| Crystal | Symmetry | Functional | Result |
|---|---|---|---|
| rhombohedral ZrTi₃Te₈ (zirconium titanium telluride) | R3̄m | DFT (LDA) | unit-cell volume (hexagonal axes) 982.4 Å³; number of formula units Z 3 |
| monoclinic HfZr₂MoC₄ (hafnium zirconium molybdenum carbide) | Cm | DFT-PBE | volume of the conventional unit cell (Z = 2) 194.0 Å³ |
| tetragonal BaRuAs (barium ruthenium arsenide) | P4/nmm | PET-OMat-S (machine-learned potential) | unit cell volume (Z = 2) 177.7 Å³ |
| Mg4Ag3Ga5 | P-1 | DFT-r2SCAN | cell volume V (12 atoms) 222.8 Å³; volume per atom 18.57 Å³ |
| rhombohedral Bi | R3̄m | r2SCAN+rVV10 | cell volume V (hexagonal axes, 18 atoms) 656.6 Å³ |
| rhombohedral Sm₂BiTe (samarium bismuth telluride) | R3̄m | DFT-r2SCAN | unit cell volume (hexagonal axes) 384.5 Å³; number of formula units Z 3 |
| tetragonal CdSnN₂ (cadmium tin nitride) | I4̄2d | LAK | unit cell volume 260.5 Å³; number of formula units Z 4; volume per atom 16.28 Å³ |
| orthorhombic Na₂AgSb (sodium silver antimonide) | Cmcm | PET-MAD-S 1.6 (machine-learned potential) | volume of the unit cell (Z = 4) 418.3 Å³ |
| Si7C | P-43m | DFT-PBEsol | volume of the unit cell 137.5 Å³; number of formula units Z 1 |
| trigonal CdHgSSe | P3m1 | DFT-PBE | unit cell volume 113.7 Å³; number of formula units Z 1; volume per atom 28.44 Å³ |
| tetragonal AlGaN₂ (aluminum gallium nitride) | P4/mmm | PET-OMat-S (machine-learned potential) | cell volume V 36.39 Å³; number of formula units Z 1 |
| monoclinic PtPd₂NiSi₄ (platinum palladium nickel silicide) | Pm | PET-OMat-S (machine-learned potential) | volume of the unit cell 115.5 Å³; number of formula units Z 1 |
| cubic Mg₃CoO₄ (magnesium cobalt oxide) | Pm3̄m | PBE+U | unit cell volume (Z = 1) 77.68 Å³ |
| MnIr | Pmma | DFT-PBEsol | unit-cell volume (4 atoms) 49.73 Å³ |
| M'-type LuTaO₄ | - | DFT-r2SCAN | cell volume V (Z = 2) 142.7 Å³; volume per atom 11.89 Å³ |
| orthorhombic HfGeO₄ | Cmmm | DFT-PBE | unit-cell volume 135.2 Å³; number of formula units Z 2 |